DFT results

Zn3InAlO6 in R3m by r²SCAN → r2SCAN-BTE phonon thermal conductivity at 300 K, maximised over all directions 30.58 W/m·K
MnSbSe₂I in C2/m, No. 12 by HSE06 → calculated minimum direct band gap 1.90 eV, calculated band gap with SOC 1.71 eV